SrCaPb [R-3m] by r2SCAN meta-GGA → total magnetic moment per formula unit 0.00 μB
Cs2Li3FeO4 [Ibam] by PBE+U (remark: other calculations of this phase find no net moment) → magnetic moment 5.0 μB/formula unit
Mn2GaCr3S8 [R-3m] by r2SCAN meta-GGA → magnetic moment 0.00 μB/formula unit
Ti4Fe3Ir [P4/mmm] by r2SCAN meta-GGA → net magnetic moment per f.u. 1.00 μB